Computed values

| crystal | space group | method | volume of the unit cell [Å³] | number of formula units Z |
|---|---|---|---|---|
| orthorhombic SrCa3O4 | Cmmm | HSE06 hybrid DFT | 236.0 | 2 |